DFT results

At the DFT-r2SCAN level, ilmenite-type zinc metagermanate (at 300 K) shows a cubic forces at classical thermal displacements percent of harmonic of 12, a four phonon percent of heat carrying phonons scattering of 11 and a tunnelling percent of conductivity of 4. At the DFT-r2SCAN level, MnHC₂O₃ (space group P2₁/c) (at 300 K) shows a cubic forces at classical thermal displacements percent of harmonic of 15. At the DFT-r2SCAN level, BeP2 (space group C2/c) (at 600 K) shows a cubic forces at classical thermal displacements percent of harmonic of 19, a four phonon percent of heat carrying phonons scattering of 10 and a tunnelling percent of conductivity of 1. At the DFT-r2SCAN level, Ho₂CuGe₄O₁₂ (space group P1̄) (at 300 K) shows a cubic forces at classical thermal displacements percent of harmonic of 15, a four phonon percent of heat carrying phonons scattering of 15 and a tunnelling percent of conductivity of 9. According to DFT-r2SCAN, BiPdSbO6 (space group P312) (at 600 K) has a cubic forces at classical thermal displacements percent of harmonic of 20, a four phonon percent of heat carrying phonons scattering of 13 and a tunnelling percent of conductivity of 11. According to DFT-r2SCAN, pyrite-type SiN₂ (at 600 K) has a cubic forces at classical thermal displacements percent of harmonic of 11, a four phonon percent of heat carrying phonons scattering of 8 and a tunnelling percent of conductivity of 1. At the DFT-r2SCAN level, Y211 (BaY₂CuO₅) (space group Pnma) (at 300 K) shows a cubic forces at classical thermal displacements percent of harmonic of 14, a four phonon percent of heat carrying phonons scattering of 7 and a tunnelling percent of conductivity of 14. At the DFT-r2SCAN level, BaTiTeO₆ (space group P312) (at 300 K) shows a cubic forces at classical thermal displacements percent of harmonic of 14, a four phonon percent of heat carrying phonons scattering of 7 and a tunnelling percent of conductivity of 3.